With a search for hops corrected in HSE06 (with a learned potential, which alone relaxed some or all structures), we obtain for Sr₃MnGe₂O₉ (P3̄m1, #164) (ion: H, by: interstitial, directions: 1) a HSE06-calculated migration energy Em of H_i along the easiest route of 0.34 eV.